Within HSE06 + SOC, p-type conduction in Pd(AsF₆)₂ in P1̄, no. 2 (remark: The holes are so heavy that they may hop rather than move in bands, which the calculation assumes) is found to have a thermopower at 300 K for a doping level of 1e+18 cm⁻³ of 796 μV K⁻¹, a thermopower at 300 K for a doping level of 1e+19 cm⁻³ of 597 μV K⁻¹, a thermopower at 300 K for a doping level of 1e+20 cm⁻³ of 398 μV K⁻¹ and a thermopower at 300 K for a doping level of 1e+21 cm⁻³ of 194 μV K⁻¹.
Within r2SCAN, the Ca₂Pt₂Al (001) surface in C2/c, no. 15 (terminated by Al over Ca) is found to have a work function of 3.56 eV.